Crystal & Space group & System & Functional & Remark & Result \\
\hline
Cd$_{2}$Si$_{3}$GeO$_{10}$ & P$\bar{1}$, triclinic & - & GGA-PBEsol & without LO-TO splitting & top optical phonon 975 cm-1 \\
Ba2BiInSe5 & Cmc21 & Sn on In's site & r2SCAN+rVV10 with HSE06 band edges & - & unpaired electrons (charge +1) 0.00; unpaired electrons (charge 0) 1; unpaired electrons (charge -1) 0.00 \\
MgCaO$_{2}$ & R$\bar{3}$m, rhombohedral & with the lattice vectors of MgCdO$_{2}$ & HSE06+BSE & - & binding energy of the lowest direct exciton 0.698 eV; energy of the lowest bright exciton 5.893 eV; refractive index at 589 nm with excitons 1.894 \\
kesterite Ag$_{2}$ZnSiSe$_{4}$ & - & Li substitutional on Zn (Li$_\text{Zn}$), at the chemical potential limit most favorable to the defect & r2SCAN with HSE06 band edges & - & formation energy with Fermi level at valence band top (charge +1) 1.25 eV; formation energy with Fermi level at valence band top (charge 0) 0.78 eV; formation energy with Fermi level at valence band top (charge -1) 0.96 eV \\
Ca$_{8}$AlSn$_{2}$ & Immm, orthorhombic & - & r²SCAN & - & interband ε2 (0.5 eV) 21; interband ε2 (0.75 eV) 15; interband ε2 (1 eV) 13; interband ε2 (1.25 eV) 13; interband ε2 (1.5 eV) 20; interband ε2 (2 eV) 18 \\
Tl$_{2}$Ag$_{2}$NpSe$_{4}$ & C2/m, monoclinic & - & r2SCAN+rVV10 & - & electron mass (along b) 2.9 m_e; electron mass (at 23° from [101]) 3.0 m_e; electron mass (at 15° from [10−1]) 6.0 m_e \\
Np(P$_{2}$S$_{6}$)$_{2}$ & I4$_{1}$/a, tetragonal & - & r²SCAN & - & net moment 0.18 μB/atom \\
Cu$_{5}$Ge$_{2}$ & Cmcm, orthorhombic & - & r²SCAN & - & plasma frequency 7.24 eV; rms Fermi velocity 9.03 ×10⁵ m/s; resistivity times mean free path 8.73 ×10⁻¹⁶ Ω m²; lowest plasma frequency 5.92 eV; highest plasma frequency 7.98 eV; resistivity times mean free path along best axis 7.29 ×10⁻¹⁶ Ω m² \\
K$_{2}$NaRhH$_{6}$ & P$\bar{3}$m1, trigonal & - & GGA-PBEsol & - & static permittivity 6.1 \\
Na3Co(AsO4)(CO3) & P21 & - & r2SCAN+U & - & field gradient Vzz (Co) 9.36 ×10²¹ V/m²; field gradient's asymmetry (Co) 0.55; quadrupole coupling size (Co) 95.0 MHz; highest NQR line (Co) 19.7 MHz; field gradient Vzz (C) 3.07 ×10²¹ V/m²; field gradient's asymmetry (C) 0.06 \\
SnSbAsSe & R3m, rhombohedral & - & r2SCAN+rVV10 shifted to the HSE06 gap & - & refractive index at long wavelengths 2.90; electronic permittivity 8.39; refractive index at 589 nm 3.45; birefringence at long wavelengths 0.489; birefringence at 589 nm 0.682; onset of direct absorption at 1 per μm 2.01 eV \\
K$_{2}$Ni$_{2}$NpSe$_{4}$ & C2/m, monoclinic & - & r²SCAN & - & nearest neighbours (Ni–Se) 2.44 Å; nearest neighbours (Np–Se) 2.87 Å; nearest neighbours (K–Se) 3.31 Å \\
AgScP$_{2}$Se$_{6}$ & P$\bar{3}$1c, trigonal & Cl substitutional on Se (Cl$_\text{Se}$) & r2SCAN+rVV10 with HSE06 band edges & - & zero phonon line (electron capture at charge 0) 1.35 eV; relaxation energy (electron capture at charge 0) 0.33 eV; mean phonon energy (electron capture at charge 0) 32 meV; classical barrier to nonradiative capture (electron capture at charge 0) 0.79 eV; emission peak if radiative (electron capture at charge 0) 1.02 eV; emission width at 300 K (electron capture at charge 0) 0.33 eV \\
CaCr(PO$_{4}$)$_{2}$ & P$\bar{3}$, trigonal & - & r2SCAN+U & elastically unstable & elastic constant (C15) 28.9 GPa \\
TaNbAsSb & Pmm2 & - & GGA-PBEsol & - & bulk modulus 161 GPa \\
film of NaF(100) (Fm$\bar{3}$m) on AlN(10$\bar{1}$0) (P6$_{3}$mc) & - & - & r2SCAN+rVV10 & - & work of separation 1.24 J/m²; shortest distance across 1.83 Å; interface dipole -3.20 eV \\